[r2SCAN+rVV10] C13H16ClNOS [P-1]: principal EFG component V_zz at the O site = -15.9 ×10²¹ V/m², quadrupole asymmetry parameter for oxygen = 0.98, O quadrupolar coupling constant C_Q (absolute value) = 9.87 MHz, highest zero-field quadrupole resonance frequency of the O nuclei = 2.62 MHz, principal EFG component V_zz at the N site = -3.46 ×10²¹ V/m², quadrupole asymmetry parameter for nitrogen = 0.02
[r2SCAN] Nb3Mn [Immm]: Drude plasma energy ħΩ_p = 4.46 eV, RMS Fermi velocity = 3.66 ×10⁵ m/s, resistivity–mean free path product (ρλ) = 9.95 ×10⁻¹⁶ Ω m², lowest Drude plasma frequency = 3.58 eV, maximum plasma frequency = 5.50 eV, ρ × λ (best axis) = 6.89 ×10⁻¹⁶ Ω m²